Calculated properties

CrF4 [P21/c] | r2SCAN+U+rVV10 | calculated energy gap: 0.79 eV
La6Si2ON [Fm-3m] | r²SCAN | electric field gradient Vzz at La: -22.7 ×10²¹ V/m² | La quadrupolar asymmetry parameter ηQ: 0.00 | magnitude of the La quadrupole coupling constant: 113 MHz | highest nuclear quadrupole resonance frequency of lanthanum: 24.2 MHz | electric field gradient Vzz at Si: 0.00 ×10²¹ V/m² | electric field gradient Vzz at O: 0.00 ×10²¹ V/m²
Hf5Co4Zn [P4/mmm], (110) surface, 4.4 Å film | HSE06 | work function Φ: 4.14 eV
Ba2BiFeO6 [Fm-3m] | r2SCAN+U | crystal density: 7.47 g/cc | energy above the lowest-energy combination of other phases: -25 meV/atom
olivine-type SnMn2Se4 | r2SCAN+rVV10 | modulus of rigidity (G): 22.5 GPa | Young's modulus of elasticity: 58.9 GPa | Poisson's coefficient ν: 0.31 | crystal density: 5.31 g/cc | bulk modulus: 51.0 GPa | A^U: 0.40
ordered PdAl0.5Ga0.5Te4 [P-1] | HSE06 | average DOS within approximately ±0.4 eV of the Fermi level: 0.354 states/eV per atom
ReK2RbO4 [I-4], at 15 gigapascals | r²SCAN | low-frequency dielectric constant: 6.0
Mg2SCl2 [P-3m1], (0001) surface | r²SCAN | surface ionisation energy: 7.10 eV